{"compound": "AlxTi1−xB2 (x = 0.75)", "space_group": "No. 191", "system": "randomly substituted solid solution", "method": "r2SCAN", "mixing enthalpy [meV per atom]": 36.2, "ΔH_mix/[x(1 − x)] [eV per shared site]": 0.578, "crystal density [g/cm³]": 3.53, "relative volume deviation from Vegard's law [%]": -0.3}
{"compound": "Zr2Co0.5Ir0.5", "space_group": "No. 140", "system": "randomly substituted solid solution", "method": "r2SCAN", "mixing enthalpy [meV per atom]": -1.3, "ΔH_mix/[x(1 − x)] [eV per shared site]": -0.015, "crystal density [g/cm³]": 8.74, "relative volume deviation from Vegard's law [%]": 0.2}
{"compound": "Ta0.5Mn0.5B2", "space_group": "P6/mmm", "system": "random alloy", "method": "r2SCAN", "mixing enthalpy [meV per atom]": 10.3, "ΔH_mix/[x(1 − x)] [eV per shared site]": 0.124, "crystal density [g/cm³]": 8.81, "relative volume deviation from Vegard's law [%]": 3.4}
{"compound": "Zn0.1Cd0.9Te", "space_group": "P63mc", "system": "random alloy", "method": "r2SCAN+rVV10", "mixing enthalpy [meV per atom]": 2.9, "ΔH_mix/[x(1 − x)] [eV per shared site]": 0.065, "crystal density [g/cm³]": 5.76, "relative volume deviation from Vegard's law [%]": -0.1}
{"compound": "CoxFe1−xB (x = 0.5)", "space_group": "No. 62", "system": "randomly substituted solid solution", "method": "r2SCAN", "mixing enthalpy [meV per atom]": 31.3, "ΔH_mix/[x(1 − x)] [eV per shared site]": 0.250, "crystal density [g/cm³]": 7.23, "relative volume deviation from Vegard's law [%]": -0.2}
{"compound": "CuxAg1−xInTe2 (x = 0.35)", "space_group": "No. 122", "system": "randomly substituted solid solution", "method": "r2SCAN+rVV10", "mixing enthalpy [meV per atom]": 3.6, "ΔH_mix/[x(1 − x)] [eV per shared site]": 0.064, "crystal density [g/cm³]": 5.98, "relative volume deviation from Vegard's law [%]": -0.1}
{"compound": "GdVxTi1−xO3 (x = 0.75)", "space_group": "No. 62", "system": "randomly substituted solid solution", "method": "r2SCAN+U", "mixing enthalpy [meV per atom]": -9.5, "ΔH_mix/[x(1 − x)] [eV per shared site]": -0.254, "net magnetic spin moment μ_spin [Bohr magnetons per atom]": 1.05, "crystal density [g/cm³]": 7.31, "relative volume deviation from Vegard's law [%]": -0.1}
{"compound": "LuVxNi1−xO3 (x = 0.375)", "space_group": "No. 62", "system": "randomly substituted solid solution", "method": "r2SCAN+U", "mixing enthalpy [meV per atom]": -94.0, "ΔH_mix/[x(1 − x)] [eV per shared site]": -2.006, "net magnetic spin moment μ_spin [Bohr magnetons per atom]": 0.27, "crystal density [g/cm³]": 8.62, "relative volume deviation from Vegard's law [%]": 2.0}